Simulation summary

NbVC [Pnma] | SevenNet-l3i5 (machine-learned potential) | unit cell volume: 151.8 Å³ | number of atoms in the cell: 12
Rb3NbO4 [I-42m, #121] | r²SCAN | volume of the conventional unit cell: 390.4 Å³ | number of atoms in the cell: 16 | volume per atom: 24.40 Å³
Ba3Zn4Si2 [C2/m] | r²SCAN | unit cell volume (18 atoms): 493.0 Å³ | volume per atom: 27.39 Å³
Rh2BeGe [Fm-3m] | r²SCAN | unit cell volume: 195.4 Å³ | number of atoms in the cell: 16 | volume per atom: 12.21 Å³
Ba2CuIn [Fm-3m, #225] | r2SCAN+D4 | unit cell volume (16 atoms): 556.1 Å³
rocksalt titanium nitride | WC | unit-cell volume: 74.64 Å³ | number of formula units Z: 4
MgGa2SiP4 [I-42m, #121] | PET-OMat-S+D3(BJ) (machine-learned potential) | unit-cell volume: 325.8 Å³ | number of atoms in the cell: 16
Cd2PCl [R3m, #160] | GGA-PBEsol | unit-cell volume (hexagonal axes, Z = 3): 327.1 Å³
Be2Hg2Se3Te [R3m, #160] | HSE | cell volume (hexagonal axes): 582.1 Å³ | number of formula units Z: 3 | volume per atom: 24.26 Å³
Ba3SrTa2O9 [P-3m1] | GGA-PBEsol | unit cell volume: 231.7 Å³ | number of atoms in the cell: 15 | volume per atom: 15.45 Å³
CdCl2 (cadmium chloride) [P4_2/nmc, #137] | revPBE+D3(BJ) | unit cell volume: 150.5 Å³ | number of atoms in the cell: 6
Mg23OsMo8O48 [R3, #146] | HSE | volume of the unit cell (hexagonal axes, 240 atoms): 2498 Å³ | volume per atom: 10.41 Å³
Ni2V2TeSeBr4 [P3m1, #156] | r²SCAN | unit cell volume: 246.7 Å³ | number of atoms in the cell: 10
TiCoNiZn [F-43m, #216] | HSE | unit-cell volume (Z = 4): 193.4 Å³
Al2AsSb [R3m] | PET-MAD-S 1.6 (machine-learned potential) | unit-cell volume (hexagonal axes): 314.0 Å³ | number of formula units Z: 3
CrSi2 [I4/mmm] | MACE-MPA-0 (machine-learned potential) | cell volume: 71.07 Å³ | number of atoms in the cell: 6 | volume per atom: 11.85 Å³
CoAl2O4 (cobalt aluminate) [Fd-3m, #227] | MACE-MPA-0 (machine-learned potential) (remark: not the ground state) | volume of the unit cell (56 atoms): 550.3 Å³
Mg4Zn3CdS8 [C2] | GGA-PBEsol | cell volume V: 688.4 Å³ | number of formula units Z: 2
Hg4CdSe2Te3 [Imm2, #44] | Stillinger-Weber (force field) | unit cell volume: 627.6 Å³ | number of atoms in the cell: 20
PbSc2Te4 [R-3m] | r2SCAN+rVV10 | unit cell volume (hexagonal axes): 657.7 Å³ | number of formula units Z: 3 | volume per atom: 31.32 Å³
Ca3HgF8 [Pm-3m] | mBEEF | conventional cell volume: 170.6 Å³ | number of atoms in the cell: 12
YSc3Ag4 [P4/mmm, #123] | r²SCAN | unit cell volume: 166.9 Å³ | number of formula units Z: 1
Bi2FeO6 [P4_2/mnm, #136] | r²SCAN | unit cell volume: 234.7 Å³ | number of formula units Z: 2 | volume per atom: 13.04 Å³
Ac2CrO6 [C2/c, #15] | r2SCAN+U | volume of the unit cell: 558.7 Å³ | number of formula units Z: 4 | volume per atom: 15.52 Å³